## WSe3 in Pm-3m
rev-vdW-DF2 results
unit cell volume (Z = 1): 119.5 Å³

## Cu$_{3}$S$_{5}$Se in Cm
r2SCAN+rVV10 results
unit cell volume: 305.3 Å³
number of formula units Z: 2
volume per atom: 16.96 Å³

## PbZnSnS3 in P3m1
GGA-PBEsol results
unit cell volume (Z = 1): 130.5 Å³

## KSe$_{2}$Yb in P6$_{3}$/mmc
r²SCAN results
cell volume V: 224.2 Å³
number of atoms in the cell: 8
volume per atom: 28.02 Å³

## zinc-blende GeSn
DFT-LDA results
unit cell volume: 218.0 Å³
number of formula units Z: 4

## orthorhombic AlCl4O2W in Cmcm, No. 63
r2SCAN+U+rVV10 results
unit cell volume: 811.5 Å³
number of atoms in the cell: 32

## BaAu2SnS4 in I222
r2SCAN+rVV10 results
conventional cell volume: 415.2 Å³
number of atoms in the cell: 16
volume per atom: 25.95 Å³

## CdHgIn$_{2}$ in P4/mmm
r²SCAN results
cell volume: 98.24 Å³
number of formula units Z: 1
volume per atom: 24.56 Å³

## Pd4GeSi3 in R3
PET-OMat-S (machine-learned potential) results
cell volume (hexagonal axes, 24 atoms): 359.7 Å³

## SrCaPt3Zn in R3m
BEEF-vdW results
cell volume V (hexagonal axes, 18 atoms): 361.6 Å³
volume per atom: 20.09 Å³

## Cd$_{2}$Sb$_{4}$SiSn in I-4
GGA-PBEsol results
cell volume: 511.2 Å³
number of formula units Z: 2
volume per atom: 31.95 Å³

## KNO$_{2}$ in Amm2
HSEsol results
unit-cell volume (8 atoms): 124.7 Å³

## La2O in R-3m
r2SCAN+rVV10 results
unit cell volume (hexagonal axes): 228.8 Å³
number of formula units Z: 3

## Co$_{5}$Pt$_{6}$ in Immm
HSEsol results
remark: doubtful: it relaxed to a cell whose proportions differ from the given one's by over 8%
unit-cell volume: 311.2 Å³
number of formula units Z: 2

## CsCl-type CaO
AFQMC results
unit-cell volume (Z = 1): 24.60 Å³

## Si$_{2}$TiZr in Pmn2$_{1}$
GGA-PBEsol results
volume of the unit cell: 127.3 Å³
number of formula units Z: 2

## Na3Ga3SiSe8 in P-1
r2SCAN+rVV10 results
unit cell volume: 765.3 Å³
number of formula units Z: 2

## CsNaSnSe2 in Pnma
r2SCAN+rVV10 results
unit cell volume: 670.2 Å³
number of atoms in the cell: 20
volume per atom: 33.51 Å³

## BiOSbTe$_{2}$ in Cmc2$_{1}$
GGA-PBEsol results
cell volume V: 532.7 Å³
number of atoms in the cell: 20

## CrHfLiSe$_{4}$ in P2/m
r²SCAN results
unit cell volume: 155.3 Å³
number of formula units Z: 1

## Co$_{3}$Cu$_{4}$ in I4mm
GGA-PBEsol results
cell volume V (Z = 2): 153.1 Å³
volume per atom: 10.94 Å³

## BaCa$_{2}$FGaO$_{4}$ in I4/mcm
SevenNet-l3i5+D3(BJ) (machine-learned potential) results
unit cell volume (Z = 4): 497.6 Å³
volume per atom: 13.82 Å³

## RuIr3 in Pmmm
BEEF-vdW results
volume of the unit cell (Z = 1): 57.79 Å³
volume per atom: 14.45 Å³

## AgTa$_{3}$ in Pm-3n
HSE results
conventional cell volume: 141.5 Å³
number of atoms in the cell: 8